DFT results

Compound, Symmetry, Functional, Result
Bi2Sb4S4Te5, Cm, r2SCAN+D3(BJ), unit cell volume (30 atoms) 898.4 Å³
TbTe, Fm-3m, r2SCAN+rVV10, unit cell volume (Z = 4) 232.2 Å³
Pt3Se8, R-3, GFN1-xTB (tight binding), conventional cell volume (hexagonal axes) 631.6 Å³; number of formula units Z 3
Cd2Cu5O7, R3m, PBEsol, volume of the unit cell (hexagonal axes) 514.2 Å³; number of atoms in the cell 42
Na2SnGeCl6, R3, r²SCAN, unit-cell volume (hexagonal axes) 907.2 Å³; number of formula units Z 3
ZrRuCuZn, Pmmm, r2SCAN+rVV10, unit cell volume (4 atoms) 59.53 Å³; volume per atom 14.88 Å³
gold, Fm-3m, BLYP, unit cell volume 76.02 Å³; number of atoms in the cell 4; volume per atom 19.00 Å³
CdZn2F6, Pbcn, r²SCAN, volume of the conventional unit cell (36 atoms) 436.0 Å³; volume per atom 12.11 Å³